1. RbCrSe$_{2}$ [R$\bar{3}$m]: LDA (VWN) net moment 3.0 μB per formula unit
2. Na$_{4}$Ir$_{5}$Pd$_{3}$B$_{8}$ [P2]: DFT (r2SCAN) net magnetic moment 0.00 μB per formula unit
3. Ag$_{8}$Cu$_{8}$Zn$_{8}$Sn$_{7}$IrSe$_{32}$ [C2]: r2SCAN+rVV10 net moment 0.00 μB per formula unit
4. Al$_{3}$SiBC$_{4}$ [R3m]: DFT (r2SCAN) total spin moment per formula unit 0.00 μB
5. Cu$_{2}$SiSe$_{3}$ [Cc]: r2SCANh magnetic moment per formula unit 0.00 μB
6. Fe4Pd4Pt5 [I4/m]: vdW-DF (remark: another spin order may be lower) magnetic moment per formula unit 15.22 μB
7. CsNiAsO$_{4}$ [R$\bar{3}$]: r2SCAN+U total spin moment 0.00 μB/formula unit
8. La$_{2}$NiAlO$_{6}$ [C2/m]: r2SCAN+U magnetic moment 1.0 μB/formula unit